{"compound": "AgBS2", "space_group": "I-42d", "system": "substitutional P impurity at the S site (P_S)", "method": "r2SCAN, against HSE06's band edges", "EC − ED [eV]": 2.62, "depth of the defect's deepest level from the nearer band edge [eV]": 1.29, "acceptor transition level of the dopant relative to the valence-band maximum [eV]": 1.29}
{"compound": "magnesium boronitride (Mg3BN3)", "space_group": "P4/mmm", "system": "substitutional P impurity at the N site (P_N)", "method": "r2SCAN, against HSE06's band edges", "EC − ED [eV]": 0.50, "depth of the defect's deepest level from the nearer band edge [eV]": 0.50}
{"compound": "Ga2SnO4", "space_group": "Ama2", "system": "As at an interstitial site (As_i)", "method": "r2SCAN, against HSE06's band edges", "EC − ED [eV]": 1.90, "acceptor ionization energy ΔEA from the valence band edge [eV]": 2.26, "depth of the defect's deepest level from the nearer band edge [eV]": 1.90}
{"compound": "monoclinic dysprosium sesquioxide", "space_group": "C2/m", "system": "N at an interstitial site (N_i)", "method": "r2SCAN, against HSE06's band edges", "remark": "4f levels left out", "EC − ED [eV]": 3.31, "acceptor ionization energy ΔEA from the valence band edge [eV]": 2.60, "depth of the defect's deepest level from the nearer band edge [eV]": 2.60}
{"compound": "Li2Ca2Sn2Te5", "space_group": "P-3m1", "system": "interstitial H", "method": "r2SCAN, against HSE06's band edges", "EC − ED [eV]": 0.81, "acceptor ionization energy ΔEA from the valence band edge [eV]": 0.40, "depth of the defect's deepest level from the nearer band edge [eV]": 0.40, "formation energy of interstitial H⁺ with the Fermi level at the valence band maximum (H2 gas reference) [eV]": 1.45}
{"compound": "alpha-strontium metasilicate", "system": "H at an interstitial site (H_i)", "method": "r2SCAN, against HSE06's band edges", "EC − ED [eV]": 2.16, "depth of the defect's deepest level from the nearer band edge [eV]": 2.16, "acceptor ionization energy ΔEA from the valence band edge [eV]": 4.26, "formation energy of interstitial H⁺ with the Fermi level at the valence band maximum (H2 gas reference) [eV]": -2.09}
{"compound": "In3AlP4", "space_group": "P-43m", "system": "substitutional Au impurity at the In site (Au_In)", "method": "r2SCAN, against HSE06's band edges", "EC − ED [eV]": 1.96, "acceptor ionization energy ΔEA from the valence band edge [eV]": 0.76, "depth of the defect's deepest level from the nearer band edge [eV]": 0.76}
{"compound": "Sn4OF6", "space_group": "P212121", "system": "H at an interstitial site (H_i)", "method": "r2SCAN, against HSE06's band edges", "EC − ED [eV]": 1.65, "depth of the defect's deepest level from the nearer band edge [eV]": 1.65, "acceptor ionization energy ΔEA from the valence band edge [eV]": 2.30, "formation energy of H_i⁺ at the VBM [eV]": -0.59}
{"compound": "wurtzite zinc telluride", "system": "H at an interstitial site (H_i)", "method": "r2SCAN, against HSE06's band edges", "EC − ED [eV]": 1.28, "acceptor ionization energy ΔEA from the valence band edge [eV]": 0.98, "depth of the defect's deepest level from the nearer band edge [eV]": 0.98, "formation energy of H_i⁺ at the VBM [eV]": 1.30}
{"compound": "Zn4Sb2Te3", "space_group": "P-4m2", "system": "interstitial H", "method": "r2SCAN+rVV10, against HSE06's band edges", "EC − ED [eV]": 1.30, "acceptor ionization energy ΔEA from the valence band edge [eV]": 0.22, "depth of the defect's deepest level from the nearer band edge [eV]": 0.22, "formation energy of H_i⁺ at the VBM [eV]": 1.30}
{"compound": "UO3", "space_group": "Pm-3m", "system": "Sb on U's site", "method": "r2SCAN, against HSE06's band edges", "EC − ED [eV]": 2.57, "acceptor ionization energy ΔEA from the valence band edge [eV]": 0.68, "depth of the defect's deepest level from the nearer band edge [eV]": 0.68}
{"compound": "Mg3HgTe4", "space_group": "P-43m", "system": "Ag at an interstitial site (Ag_i)", "method": "r2SCAN+rVV10, against HSE06's band edges", "EC − ED [eV]": 0.29, "acceptor ionization energy ΔEA from the valence band edge [eV]": 1.70, "depth of the defect's deepest level from the nearer band edge [eV]": 0.29}
{"compound": "Cu2ZnSnO4", "space_group": "P2/c", "system": "H at an interstitial site (H_i)", "method": "r2SCAN, against HSE06's band edges", "EC − ED [eV]": 0.61, "depth of the defect's deepest level from the nearer band edge [eV]": 0.61, "formation energy of H_i⁺ at the VBM [eV]": 0.29}
{"compound": "CaZnSi3O8", "space_group": "P-1", "system": "H at an interstitial site (H_i)", "method": "r2SCAN, against HSE06's band edges", "EC − ED [eV]": 1.84, "depth of the defect's deepest level from the nearer band edge [eV]": 1.84, "acceptor ionization energy ΔEA from the valence band edge [eV]": 4.24, "formation energy of interstitial H⁺ with the Fermi level at the valence band maximum (H2 gas reference) [eV]": -2.06}